Simulation summary

CdNi2Cl6 [P-31m] by r2SCAN+U+rVV10 => unit cell volume (9 atoms) 194.8 Å³, volume per atom 21.64 Å³
cubic magnesium zinc indium oxide (MgZnIn4O8) [No. 216] by DFT (PBEsol) => unit cell volume (56 atoms) 715.4 Å³, volume per atom 12.78 Å³
orthorhombic VNiCu intermetallic [No. 44] by DFT (PBEsol) => unit cell volume 68.24 Å³, number of formula units Z 2
orthorhombic hafnium chromium silicide (HfCrSi) [No. 62] by r2SCAN meta-GGA => unit cell volume 189.8 Å³, number of formula units Z 4
rhombohedral lead manganese oxide (PbMn3O6) [No. 146] by r2SCAN meta-GGA => unit cell volume (hexagonal axes, Z = 3) 341.1 Å³, volume per atom 11.37 Å³
triclinic Sr4Ca6(O2)(PO4)6 [No. 2] by r2SCAN meta-GGA => unit cell volume 545.2 Å³, number of formula units Z 1
orthorhombic ordered Sr0.5Ca0.5Bi3 [No. 38] by MACE-MPA-0 (machine-learned potential) => unit cell volume 1544 Å³, number of atoms in the cell 48
tetragonal europium vanadate (EuVO4) [No. 88] by PET-OMat-S (machine-learned potential) => unit cell volume (24 atoms) 313.7 Å³